DFT results

We ran r²SCAN on Y2Ir6Al3B (P-6m2) and found that its unit cell volume is 193.0 Å³ and its number of atoms in the cell is 12.

When ICl (P21/c) is calculated with r²SCAN+D4, the conventional cell volume is 558.2 Å³ and the number of atoms in the cell is 16.